Q: What does DFT (r2SCAN) give for Y2NiRh3 (R-3m)?
A: The imaginary part of the interband dielectric function at 3 eV is 16 and the imaginary part of the interband dielectric function at 5 eV is 8.3.

Task: estimate the DFT (r2SCAN) result for cubic DyRuGa3 (Pm-3m).
Answer: imaginary part of the interband dielectric function at 3 eV 15 and imaginary part of the interband dielectric function at 5 eV 10

Task: estimate the DFT (r2SCAN) result for orthorhombic Nb3B3C (Cmcm).
Answer: imaginary part of the interband dielectric function at 0.5 eV 56, imaginary part of the interband dielectric function at 0.75 eV 50, imaginary part of the interband dielectric function at 1 eV 37, imaginary part of the interband dielectric function at 1.25 eV 31, imaginary part of the interband dielectric function at 1.5 eV 31 and imaginary part of the interband dielectric function at 2 eV 26

Q: What does DFT (r2SCAN) give for rhombohedral LaRh2Sn (R-3m)?
A: The imaginary part of the interband dielectric function at 0.5 eV is 61, the imaginary part of the interband dielectric function at 0.75 eV is 31, the imaginary part of the interband dielectric function at 1 eV is 26, the imaginary part of the interband dielectric function at 1.25 eV is 20, the imaginary part of the interband dielectric function at 1.5 eV is 16 and the imaginary part of the interband dielectric function at 2 eV is 21.